First-principles data

1. C₄H₅AgN₂ [No. 14], n-type conduction: r2SCAN+SOC thermoelectric power at 300 K and a carrier density of 1e+18 cm⁻³ -687 uV/K, thermoelectric power at 300 K and a carrier density of 1e+19 cm⁻³ -490 uV/K, thermoelectric power at 300 K and a carrier density of 1e+20 cm⁻³ -295 uV/K, thermoelectric power at 300 K and a carrier density of 1e+21 cm⁻³ -114 uV/K
2. Ir₂Co₃PtAl₂ [No. 47]: hybrid DFT (HSE06) atomic volume 13 Å3/atom
3. MgCdS₂ [No. 122]: DFT (r2SCAN) bulk elastic modulus 60 GPa
4. TeO₂ [No. 43], chlorine atom occupying an oxygen lattice site (Cl_O): r2SCAN with HSE06 band edges no. of unpaired electrons for defect charge +1 0.00, no. of unpaired electrons for defect charge 0 1, no. of unpaired electrons for defect charge -1 0.00
5. Cu₂(OH)₃Cl [No. 62]: hybrid DFT (HSE06) calculated E_g^dir 3.79 eV
6. hexagonal diamond Si [No. 194], substitutional aluminum (Al_Si), growth conditions most conducive to defect formation: r2SCAN with HSE06 band edges ΔH_f (E_F = E_VBM + E_g/2) 0.61 eV
7. Sr₇Ir₄O₁₅ [No. 4]: DFT (r2SCAN) mean atoms-in-molecules (AIM) charge on Sr 1.62 e, mean atoms-in-molecules (AIM) charge on Ir 1.63 e, mean atoms-in-molecules (AIM) charge on O -1.19 e
8. ferroelectric LiTaO3 [R3c], Mo on Li's site: hybrid DFT (HSE06) (remark: further charges may be stable) trap level E_t − E_v (5+/4+) 2.31 eV, trap depth E_c − E_t (5+/4+) 3.10 eV, trap level E_t − E_v (4+/3+) 2.70 eV, trap depth E_c − E_t (4+/3+) 2.71 eV, trap level E_t − E_v (3+/2+) 3.07 eV, trap depth E_c − E_t (3+/2+) 2.34 eV
9. Ba2HfSnO6 [Fm-3m], holes: HSE06+SOC thermoelectric power at 600 K and a carrier density of 1e+18 cm⁻³ 807 uV/K, thermoelectric power at 600 K and a carrier density of 1e+19 cm⁻³ 608 uV/K, thermoelectric power at 600 K and a carrier density of 1e+20 cm⁻³ 410 uV/K, thermoelectric power at 600 K and a carrier density of 1e+21 cm⁻³ 214 uV/K
10. Zn2TiTe4 [I-42m]: PET-OMAD-S (machine-learned potential) atomic volume 30 Å3/atom
11. BaCuPS₄ [No. 82]: r2SCAN and r2SCAN+rVV10 ε(0) 12
12. Ba₄HfO₆ [No. 167], p-type conduction: HSE06+SOC thermoelectric power at 900 K and a carrier density of 1e+18 cm⁻³ 756 uV/K, thermoelectric power at 900 K and a carrier density of 1e+19 cm⁻³ 557 uV/K, thermoelectric power at 900 K and a carrier density of 1e+20 cm⁻³ 361 uV/K, thermoelectric power at 900 K and a carrier density of 1e+21 cm⁻³ 180 uV/K